N1 Ta2 Zr1 (P4/nmm) by r²SCAN -> bare intraband plasma frequency ħω_p 4.65 eV, minimum unscreened ħω_p over polarizations 3.85 eV, lowest-energy plasmon 20.27 eV, Q<sub>LSP</sub> (−ε′/ε″) at 633 nm 0.47, solar absorptance of an opaque sample 38 %, daylight transmittance of a 10 nm film 29 %
Rb3TiBr7 (Cm) by r2SCAN+rVV10 -> distance to the convex hull 84 meV/atom, energy of cohesion 3.29 eV atom⁻¹, ρ 3.66 g/cm3
Cu3 La3 O20 Sr6 Ti3 (Cm) by r²SCAN -> valence-band separation E<sub>v1</sub> − E<sub>v2</sub> within the VBM spin channel 0.10 eV
Ir(001) on an orthorhombic perovskite-type NaTaO<sub>3</sub>(120) substrate by r2SCAN+rVV10 with HSE06 band edges -> Schottky barrier to the conduction band 0.573 eV
Pd1 Tm1 Zn1 (P-62m) by r²SCAN -> reflectance at 450 nm 48 %, reflectance at 550 nm 53 %, reflectance at 633 nm 64 %, reflectance at 650 nm 64 %
Ge3(BF4)F5 (P21/c) by HSE06 -> computed E<sub>g</sub> 6.35 eV
Rh12Si5 (I4/m) by r²SCAN -> bare intraband plasma frequency ħω_p 2.88 eV, minimum unscreened ħω_p over polarizations 2.22 eV, lowest-energy plasmon 18.81 eV, Q<sub>LSP</sub> (−ε′/ε″) at 633 nm 0.30, solar absorptance of an opaque sample 36 %, daylight transmittance of a 10 nm film 22 %
Dy3 Ge13 Ir4 (Pm-3n) by r²SCAN -> n(Ge 4p) per atom summed over filled states 2.6, E<sub>F</sub>-referenced center of mass of the occupied Ge 4p partial DOS -3.78 eV
Ba5 Ge4 (C2/m) by r²SCAN -> L* (CIELAB colour) 71, CIELAB a* (+ red, − green) 1, b* (CIELAB color) 0.00, CIELAB chroma C* 1
α-Y2Si2O7 (P-1), holes by r2SCAN + SOC (remark: The holes are so heavy that they may hop rather than move in bands, which the calculation assumes) -> maximum S²σ/τ at 300 K 1.9 ×10¹⁰ W/(m K² s), maximum S²σ/τ at 600 K 2.4 ×10¹⁰ W/(m K² s), maximum S²σ/τ at 900 K 3.0 ×10¹⁰ W/(m K² s)
Br6 Ta2 Zn1 (C2/m) by HSE06+D3(BJ) (remark: doubtful: the average over energy may be far from the value at the Fermi level itself, and can even change the other way) -> electronic DOS in a window of about ±0.4 eV centered on the Fermi energy 0.260 states/eV per atom
Si7C (P-43m), holes by HSE06 + SOC -> peak τ-scaled power factor σS²/τ at 300 K under the constraint abs(S) ≥ 100 μV K⁻¹ 13 ×10¹⁰ W/(m K² s), peak τ-scaled power factor σS²/τ at 600 K under the constraint abs(S) ≥ 100 μV K⁻¹ 42 ×10¹⁰ W/(m K² s)
B1 Zr2 (R-3m) by AM05 -> electronic DOS in a window of about ±0.4 eV centered on the Fermi energy 0.694 states/eV per atom
Ge3 Li2 Nd2 (Cmcm) by r²SCAN -> partial DOS of Nd 5d states at E<sub>F</sub> per eV and Nd atom 0.31, partial DOS of Ge 4s states at E<sub>F</sub> per eV and Ge atom 0.008, partial DOS of Ge 4p states at E<sub>F</sub> per eV and Ge atom 0.15
melt-quenched amorphous Hf<sub>0.56</sub>Sc<sub>0.33</sub>Si<sub>0.11</sub>O<sub>0.734</sub>N<sub>0.734</sub> by r2SCAN+rVV10 (remark: a learned potential made the glass) -> c<sub>v</sub> (harmonic, 500 K) 0.387 J g⁻¹ K⁻¹, c<sub>v</sub> (harmonic, 600 K) 0.402 J g⁻¹ K⁻¹
W2Cr3Ga (P63/mmc) by revTPSS -> net spin moment 0.00 μB per atom